Computed values

barium tetragermanate-type BaSi4O9 [P321] by DFT (r2SCAN) → free path beyond which half of the heat is carried at 300 K by the Boltzmann equation in r2SCAN 20.5 nm, share of the heat-carrying phonons' scattering that is by four-phonon collisions at 300 K by the Boltzmann equation in r2SCAN 5.0 %
orthorhombic Ba2YCr3O7 [Pmmm] by r²SCAN+U → mean electron effective mass 1.50 electron masses
monoclinic C7H11ClN2OS [C2] by r²SCAN+rVV10 shifted to the HSE06 gap → onset of direct absorption at 1 per μm 5.06 eV, calculated onset above band gap 0.05 eV, onset of direct absorption at 10 per μm 5.06 eV, direct absorption at 589 nm 0.00 per μm, efficiency of an ideal solar cell 0.5 μm thick by direct absorption 0.0 %
triclinic Y2CoTi2N5 [P-1] by DFT (r2SCAN) → density 5.90 g/cm³, energy above competing phases 43 meV/atom, cohesive energy 6.18 eV/atom
monoclinic MgMnP2O7 [C2] by r²SCAN+U → Neel temperature 4.1 K, mean field temperature 5.8 K, Curie Weiss temperature -4.7 K, magnon bandwidth 0.66 meV, fastest magnon speed 0.40 km/s, slowest magnon speed 0.10 km/s
InAlS2 [I-42d] by DFT (r2SCAN) → density 3.44 g/cm³, energy above competing phases 133 meV/atom, cohesive energy 3.85 eV/atom
trigonal CsAu3S2 [P-3m1] by r²SCAN+rVV10 → highest phonon frequency 339 cm-1, highest longitudinal phonon frequency at gamma 338 cm-1, mean phonon frequency 138 cm-1, Debye temperature of the mean phonon frequency 265 K, widest phonon gap 192 cm-1, zero point energy 25.7 meV/atom
rhombohedral YbOCl [R-3m], -3% uniaxial strain along [11-20], other dimensions held by HSE06+D3 → mean electron effective mass 1.14 electron masses